Calculated properties

Formula, Symmetry, Functional, Direct-transition absorption onset at α = 1 × 10⁴ cm⁻¹ [eV], Computed absorption onset relative to the band gap [eV], Direct-transition absorption onset at α = 10 × 10⁴ cm⁻¹ [eV], Direct absorption coefficient at 589 nm [per μm], Photovoltaic efficiency limit of a 0.5 μm film from direct optical transitions [%]
Rb₃PbNi₂F₉, No. 164, r2SCAN+U shifted to the HSE06 gap, 5.71, 0.11, 5.76, 0.00, 0.0